{"formula": "rhombohedral sodium yttrium sulfide (0001)/hexagonal BaAgP (0001) stack", "xc": "r2SCAN+rVV10 with HSE06 band edges", "valence band offset ΔEv (positive if lower in the substrate) [eV]": -2.83, "conduction band offset ΔEc (positive if lower in the substrate) [eV]": -0.382}